{"compound": "Y2PdGe(0 1 0) slab", "space_group": "Amm2", "system": "d_slab = 7.7 Å", "method": "WC", "electron work function [eV]": 2.7}
{"compound": "gamma′-trinickel aluminide(1 1 0) slab", "space_group": "Pm-3m", "system": "2 Ni termination above NiAl", "method": "r2SCAN", "electron work function [eV]": 4.3}
{"compound": "Sc3MgN(1 1 0) slab", "space_group": "Pm-3m", "method": "r2SCAN", "electron work function [eV]": 3.5}
{"compound": "BaCa3Zn2(0 0 1) slab", "space_group": "P4mm", "system": "Ba termination above Zn", "method": "r2SCAN", "electron work function [eV]": 2.6}
{"compound": "Cu4Ge(1 0 1) slab", "space_group": "I4/m", "system": "Cu termination above Cu and Ge", "method": "r2SCAN", "electron work function [eV]": 4.4}
{"compound": "Sc2CuSi2(2 0 1) slab", "space_group": "P4/mbm", "method": "r2SCAN", "electron work function [eV]": 4.1}
{"compound": "NiAuSn6(10-10) slab", "space_group": "R-3", "system": "d_slab = 9.2 Å", "method": "r2SCAN", "electron work function [eV]": 4.1}
{"compound": "La2NiPd3Ga2(0001) slab", "space_group": "P3m1", "system": "Pd termination above Ga, Pd, La and Pd", "method": "r2SCAN", "electron work function [eV]": 4.4}